tetragonal rubidium azide (100) on trigonal CaMg2As2 (0001) by r2SCAN+rVV10 -> ideal work of separation (W_sep) 0.536 J/m², minimum interfacial distance 2.16 Å, interface dipole -1.27 eV
TiNb2O6 [P42nm, no. 102] by HSE06 -> theoretical bandgap 0.80 eV
LaBiV2O8 [I-4m2, no. 119] by r2SCAN -> highest infrared-active longitudinal optical mode frequency 937 1/cm
Li3U2PuS6 [C2/m, no. 12] by r2SCAN -> magnetic moment 0.92 μB/atom
Li3EuMnN3 [R-3, no. 148] by r2SCAN shifted to the HSE06 gap -> refractive index in the long-wavelength limit 3.38, electronic contribution to the dielectric constant 11.5, optical constant n at 589 nm 1.80, birefringence Δn at long wavelengths 1.089, 589 nm birefringence 0.977, photon energy hν at the 1 per micron onset of direct absorption 1.16 eV
AgI [P63mc, no. 186] by r2SCAN+rVV10 -> vibrational Helmholtz free energy at 50 K 11 meV/atom, vibrational Helmholtz free energy at 100 K 0.0 meV/atom, vibrational Helmholtz free energy at 200 K -39 meV/atom, vibrational Helmholtz free energy at 298 K -89 meV/atom, vibrational Helmholtz free energy at 600 K -288 meV/atom, vibrational Helmholtz free energy at 1000 K -613 meV/atom
MgxBa1−xO (x = 0.7) in contact with gallium nitride by r2SCAN with hybrid band edges (remark: a learned potential made the glass) -> valence band offset (hole barrier) 0.44 eV
Nb0.9Sr0.1O2.35 in contact with gallium nitride by dielectric-dependent PBE0 (remark: a learned potential made the glass) -> theoretical dielectric film band gap (Eg) 5.249 eV
FeB-type YNi [Pnma] by r2SCAN -> modulus of elasticity in shear 23.3 GPa, Young's modulus (Y) 63.9 GPa, Poisson's ratio ν 0.37, density ρ 6.10 g/cm3, modulus of hydrostatic compression 81.5 GPa, universal anisotropy 0.40
VCoSi [F-43m, no. 216], ε_biax = +0.8% in the (001) plane by LDA -> lowest optical-branch frequency at the BZ center (negative for an imaginary mode) 305.8 1/cm
AlCr2O5 [Cmcm, no. 63] by r2SCAN -> density ρ 4.26 g/cm3, ΔE vs. competing phases 71 meV/atom, cohesive energy 5.64 eV atom⁻¹, N(EF) 0.43 per eV per atom
defect pyrochlore PbTcO3 by r2SCAN (remark: may be too low, without LO-TO splitting) -> maximum phonon frequency 673 1/cm
MnP4O11 [P21/c, no. 14] by r2SCAN+U -> mean on-site interatomic force constant (IFC) for Mn 146 N/m, mean on-site interatomic force constant (IFC) for P 1037 N/m, mean on-site interatomic force constant (IFC) for O 408 N/m
Ba2Ca2Sb2F [I4/mmm, no. 139] by r2SCAN+rVV10 -> relative change in magnetic moment per unit volumetric strain, (dM/M)/(dV/V) 1.00, modulus of hydrostatic compression 39.4 GPa
Sr3Au2Al4 [C2/m] by r2SCAN -> density of states at the Fermi level with spin-orbit coupling 0.50 per eV per atom
LiSr2SiO4F [P21/m, no. 11] by r2SCAN -> principal EFG component Vzz at the Li site 0.164 ×10²¹ V/m², asymmetry parameter of the electric field gradient at Li 0.58, magnitude of e²qQ/h at the Li site 0.158 MHz, highest nuclear quadrupole resonance frequency of lithium 0.084 MHz, principal EFG component Vzz at the Si site -1.35 ×10²¹ V/m², asymmetry parameter of the electric field gradient at Si 0.28
Mg5Te4Se [P3m1, no. 156] by r2SCAN and r2SCAN+rVV10 (remark: signs depend on the cell's orientation) -> r13^el -0.69 pm/V, r51^el -0.67 pm/V, r33^el 1.17 pm/V, r22^el 0.05 pm/V
x-Ca2SiO4 [P21/c] by r2SCAN -> u_rms(Ca) along a at 298 K 0.102 Å, r.m.s. amplitude of vibration of calcium parallel to the b axis at 298 K 0.090 Å, u_rms,∥c(Ca, 298 K) 0.107 Å, u_rms(Si) along a at 298 K 0.080 Å, r.m.s. amplitude of vibration of silicon parallel to the b axis at 298 K 0.078 Å, u_rms,∥c(Si, 298 K) 0.085 Å
Mo2RuAl9 [P312, no. 149] by PBEsol -> bulk resistivity at room temperature 59.1 micro-ohm cm
CsAlSe3 [Cc, no. 9], +1.6% biaxial strain parallel to (001), zero out-of-plane strain by B3LYP (remark: without LO-TO splitting) -> highest phonon wavenumber at q = 0 (without LO–TO splitting) 390 1/cm
BaSF [C2/m, no. 12], electrons by HSE06+SOC -> max. power factor/τ (T = 300 K) 13 ×10¹⁰ W/(m K² s), max. power factor/τ (T = 600 K) 23 ×10¹⁰ W/(m K² s), max. power factor/τ (T = 900 K) 24 ×10¹⁰ W/(m K² s)
NbCo3 [I4/mmm, no. 139], external pressure of 4.5 GPa by PBEsol -> cell parameter a 3.575 Å, cell length c 7.191 Å, density ρ 9.748 g/cm3, mean nearest-neighbor separation 2.528 Å, smallest first-neighbour distance of niobium 2.528 Å, distance from Nb to its farthest first-shell neighbor 2.535 Å
Ag9PdCu6 [Pm, no. 6], close dopant pair by r2SCAN -> density of electronic states g(E) within roughly 0.4 eV on either side of the Fermi level 0.270 states/eV per atom, defect–defect interaction energy (negative if attractive) 0.145 eV
KTl2RuBr8 [P2/m, no. 10] by r2SCAN+rVV10 -> principal EFG component Vzz at the Ru site 10.4 ×10²¹ V/m², asymmetry parameter of the electric field gradient at Ru 0.19, magnitude of e²qQ/h at the Ru site 116 MHz, highest nuclear quadrupole resonance frequency of ruthenium 34.6 MHz
Al2WO6 [P-31m, no. 162] by r2SCAN -> electron Fröhlich coupling constant 3.21, polaron binding energy for electrons 335 meV, Fröhlich polaron coupling constant for holes 2.10, polaronic binding energy of a hole 216 meV, polaron mass for holes 1.6 mₑ
Ga4TiO8 [C2/m, no. 12], interstitial Ga (Ga(i)), Δμ at the growth limit of lowest defect ΔHf by r2SCAN with HSE06 band edges (remark: further charges may be stable) -> energy of formation for net charge +3 with the electron chemical potential at the VBM -8.00 eV, energy of formation for net charge +2 with the electron chemical potential at the VBM -4.67 eV, energy of formation for net charge +1 with the electron chemical potential at the VBM -1.68 eV
Y2PdZn3Ga4 [P-4m2] by r2SCAN -> N(EF) 0.36 per eV per atom
YPt4CuAl2 [R-3m] by r2SCAN -> lightness in the CIE L*a*b* color space 84, CIELAB a* -1, b* 10, chroma (C*ab) 10
NbO(AsO4) [P4/n, no. 85], Mo dopant on an As site (MoAs) by r2SCAN with HSE06 band edges (remark: further charges may be stable) -> photoluminescence linewidth at 300 K for recombination of a valence-band hole with the defect in charge state 0 0.69 eV
Ta4Ga2N [Pbam, no. 55] by r2SCAN -> average interband ε₂ between 800 and 2500 nm 30
NaCr2MoF8 [C2/m, no. 12] by HSE06 -> theoretical minimum direct energy gap 3.50 eV
Y2ScAu [Imm2, no. 44] by r2SCAN -> ε″ (interband, 3 eV) 8.0, ε″ (interband, 5 eV) 5.0